tetragonal RhNi₃Cu₄ [I4/mmm] | PBEsol | cell volume V (16 atoms) 180.5 Å³ | volume per atom 11.28 Å³
tetragonal CdZnS₂ [P-4m2] | PBEsol | unit cell volume 87.22 Å³ | number of formula units Z 1
Pr2PdSnO7 [Imma] | r²SCAN | unit cell volume 588.3 Å³ | number of atoms in the cell 44 | volume per atom 13.37 Å³
monoclinic CCl₃F₃Si [C2/m] | SevenNet-l3i5+D3(BJ) (machine-learned potential) | volume of the unit cell 688.0 Å³ | number of formula units Z 4
rhombohedral Zn₂Ga₃AlO₈ [R-3m] | PBEsol | unit cell volume (hexagonal axes) 427.3 Å³ | number of formula units Z 3
MoCu2 [R-3m] | r²SCAN | conventional cell volume (hexagonal axes) 118.6 Å³ | number of atoms in the cell 9 | volume per atom 13.18 Å³
orthorhombic silicon disulfide | r²SCAN | cell volume V (12 atoms) 318.6 Å³
trigonal CaAs₂O₆ [P-31m] | r²SCAN | volume of the conventional unit cell 103.4 Å³ | number of atoms in the cell 9 | volume per atom 11.49 Å³